Simulation summary

Q: What does rev-vdW-DF2 give for Pd2TeSe2 (R-3m)?
A: The cell volume (hexagonal axes, 30 atoms) is 630.9 Å³.

Q: What does r²SCAN give for B4PAsBiSb (Pm)?
A: The cell volume is 254.7 Å³, the number of formula units Z is 2 and the volume per atom is 15.92 Å³.

Task: estimate the PBEsol result for Mg2IrPtCu4 (I4/mmm).
Answer: cell volume (Z = 2) 212.5 Å³

Task: estimate the MACE-MPA-0+D3(BJ) (machine-learned potential) result for antiperovskite Ca3NSb.
Answer: cell volume (5 atoms) 110.7 Å³

Task: estimate the r2SCAN+rVV10 result for CsRbSnCl6 (P312).
Answer: cell volume (9 atoms) 335.2 Å³

Q: What does HSE06+D3 give for hexagonal HgO?
A: The cell volume is 97.92 Å³, the number of atoms in the cell is 6 and the volume per atom is 16.32 Å³.

Q: What does LDA give for W3Pd3SiGe2 (P-6)?
A: The cell volume is 130.5 Å³ and the number of atoms in the cell is 9.

Q: What does r²SCAN give for Au2HgSnS3Te (Cm)?
A: The cell volume is 433.1 Å³ and the number of atoms in the cell is 16.

Task: estimate the PBEsol result for W4MoC5 (Cm).
Answer: cell volume 205.1 Å³ and number of formula units Z 2

Q: What does r²SCAN give for Mg2Pd3Ga2 (C2/m)?
A: The cell volume (Z = 2) is 229.3 Å³.

Q: What does r²SCAN give for Fe15GaGe4 (P4/mmm)?
A: The cell volume is 244.6 Å³, the number of atoms in the cell is 20 and the volume per atom is 12.23 Å³.

Task: estimate the rVV10 result for BeZnI4 (I222).
Answer: cell volume (Z = 2) 429.7 Å³

Task: estimate the r2SCAN+rVV10 result for Ba2OTe (P4/nmm).
Answer: cell volume 253.7 Å³, number of formula units Z 2 and volume per atom 31.71 Å³

Q: What does PBEsol give for CaMg2N2 (P-3m1)?
A: The cell volume (Z = 1) is 65.04 Å³.

Task: estimate the PBEsol result for LiCrO2 (C2/m).
Answer: cell volume 67.78 Å³ and number of formula units Z 2

Q: What does SevenNet-0 (machine-learned potential) give for NbNiSi (P42/mmc)?
A: The cell volume is 93.19 Å³ and the number of atoms in the cell is 6.

Q: What does r²SCAN give for Ta8N (P42/mnm)?
A: The cell volume is 299.2 Å³ and the number of formula units Z is 2.

Task: estimate the PET-OMat-S (machine-learned potential) result for Pd4AgAu2 (C2/c).
Answer: cell volume (28 atoms) 457.6 Å³

Task: estimate the LDA result for AuCuO (Cmme).
Answer: cell volume (12 atoms) 172.0 Å³ and volume per atom 14.33 Å³

Q: What does PBEsol give for MgCdSi2P4 (I-4)?
A: The cell volume is 332.9 Å³ and the number of atoms in the cell is 16.

Q: What does MACE-MPA-0 (machine-learned potential) give for EuMg2Au (Cmcm)?
A: The cell volume (Z = 4) is 400.7 Å³.

Q: What does PBEsol give for sulvanite-type Cu3TaTe4?
A: The cell volume is 201.5 Å³, the number of formula units Z is 1 and the volume per atom is 25.19 Å³.

Task: estimate the r²SCAN result for HfZrO4 (Cmmm).
Answer: cell volume (12 atoms) 151.7 Å³

Task: estimate the LDA result for cubic FeGe.
Answer: cell volume (8 atoms) 93.44 Å³

Q: What does HSE06 give for Sr4Al5Ga (Amm2)?
A: The cell volume is 601.8 Å³ and the number of formula units Z is 2.

Q: What does r²SCAN give for BaPdPt2In4 (R-3m)?
A: The cell volume (hexagonal axes, Z = 3) is 561.4 Å³ and the volume per atom is 23.39 Å³.

Q: What does PET-OMat-S (machine-learned potential) give for VHg2Ga (P4/mmm)?
A: The cell volume is 74.15 Å³, the number of atoms in the cell is 4 and the volume per atom is 18.54 Å³.

Task: estimate the MACE-MPA-0+D3(BJ) (machine-learned potential) result for Cd3H4O5 (P-3m1).
Answer: cell volume (12 atoms) 131.3 Å³

Q: What does r²SCAN give for MoCoSi (F-43m)?
A: The cell volume (Z = 4) is 167.9 Å³ and the volume per atom is 13.99 Å³.

Q: What does r²SCAN give for K4Si5O12 (I-4)?
A: The cell volume is 683.8 Å³, the number of formula units Z is 2 and the volume per atom is 16.28 Å³.

Q: What does r²SCAN give for half-Heusler ScPdSb?
A: The cell volume is 255.0 Å³ and the number of formula units Z is 4.

Q: What does r²SCAN give for Co (I4/mmm) (remark: doubtful: it relaxed to a cell whose proportions differ from the given one's by over 8%)?
A: The cell volume is 21.99 Å³, the number of atoms in the cell is 2 and the volume per atom is 11.00 Å³.